Simulation summary

## Rb2HfI4Br2 (space group I4/mmm, No. 139)
r²SCAN results
ρ: 4.58 g/cm³
energy above the convex hull of competing phases: 2 meV per atom
cohesive energy: 3.28 eV atom⁻¹

## lithium manganese iron oxide (Li3MnFe4O8) (space group P1, No. 1)
r²SCAN results
ρ: 3.97 g/cm³
cohesive energy: 4.91 eV atom⁻¹

## ZrCoP2 (space group P4/nmm)
r²SCAN results
ρ: 6.09 g/cm³
cohesive energy: 5.27 eV atom⁻¹
DOS at the Fermi level: 0.33 per eV per atom

## VW4S8Cl2 (space group P3m1)
r2SCAN+rVV10 results
ρ: 6.69 g/cm³
energy above the convex hull of competing phases: 31 meV per atom
cohesive energy: 5.44 eV atom⁻¹

## K-In compound KIn2 (space group P6/mmm, No. 191)
r²SCAN results
ρ: 4.67 g/cm³
cohesive energy: 2.09 eV atom⁻¹
DOS at the Fermi level: 0.349 per eV per atom

## L12 AgAu3
GGA-PBEsol results
ρ: 17.21 g/cm³
⟨d_NN⟩: 2.878 Å
unit cell dimension a: 4.070 Å
mean interatomic distance between gold and its 12 nearest neighbouring atoms: 2.878 Å
mean interatomic distance between silver and its 12 nearest neighbouring atoms: 2.878 Å

## Gd2SiS (space group R-3m, No. 166)
GGA-PBE results
ρ: 6.47 g/cm³
energy above the convex hull of competing phases: 86 meV per atom
cohesive energy: 5.13 eV atom⁻¹
DOS at the Fermi level: 0.28 per eV per atom

## Si3As4 (space group P-43m, No. 215)
r²SCAN results
ρ: 4.22 g/cm³
energy above the convex hull of competing phases: 68 meV per atom
cohesive energy: 3.69 eV atom⁻¹